r2SCAN gives La4Ir3 (#166) an ε′(633 nm) of 0.80 and an imaginary relative permittivity (2nk) at 633 nm of 21. r2SCAN predicts that Y2AgIn8 (#123) has an ε′(633 nm) of -19 and an imaginary relative permittivity (2nk) at 633 nm of 27. r2SCAN predicts that TmNiAl4 (#63) has an ε′(633 nm) of 0.94 and an imaginary relative permittivity (2nk) at 633 nm of 25. r2SCAN predicts that Sc6Ni2Pd (#71) has an ε′(633 nm) of -1.5 and an imaginary relative permittivity (2nk) at 633 nm of 20. r2SCAN gives CuZn2 (#62) an ε′(633 nm) of -8.1 and an imaginary relative permittivity (2nk) at 633 nm of 6.4. r2SCAN predicts that Zn12InGa7 (#166) has an ε′(633 nm) of -46 and an imaginary relative permittivity (2nk) at 633 nm of 27. r2SCAN predicts that Zr5Al (#189) has an ε′(633 nm) of -7.4 and an imaginary relative permittivity (2nk) at 633 nm of 29. r2SCAN gives CoGaAl (#62) an ε′(633 nm) of 1.2 and an imaginary relative permittivity (2nk) at 633 nm of 13. r2SCAN gives LaRuPd2Al4 (#166) an ε′(633 nm) of 1.6 and an imaginary relative permittivity (2nk) at 633 nm of 15. r2SCAN gives Dy2AuAl6Si4 (#166) an ε′(633 nm) of 7.5 and an imaginary relative permittivity (2nk) at 633 nm of 22. r2SCAN predicts that NiIrZnSn (#216) has an ε′(633 nm) of -1.9 and an imaginary relative permittivity (2nk) at 633 nm of 12. r2SCAN predicts that Ca2Cu5Zn5 (#47) has an ε′(633 nm) of -16 and an imaginary relative permittivity (2nk) at 633 nm of 7.1. r2SCAN gives Ti2RhPtCu2Al2 (#115) an ε′(633 nm) of -2.0 and an imaginary relative permittivity (2nk) at 633 nm of 21. r2SCAN gives BaNi9As5 (#194) an ε′(633 nm) of -2.4 and an imaginary relative permittivity (2nk) at 633 nm of 19. r2SCAN gives Nb2ZnIn (I4/mmm) an ε′(633 nm) of 2.4 and an imaginary relative permittivity (2nk) at 633 nm of 19. r2SCAN predicts that ScPdAs (#186) has an ε′(633 nm) of 15 and an imaginary relative permittivity (2nk) at 633 nm of 16.